Simulation summary

O$_{8}$PtSn$_{3}$ [P2/m, #10]
functional: r2SCAN meta-GGA
crystallographic density D$_{x}$: 7.97 g/cm³
formation energy ΔE$_{cp}$ relative to the most competing phases: 13 meV/atom
E$_{coh}$ per atom: 4.73 eV/atom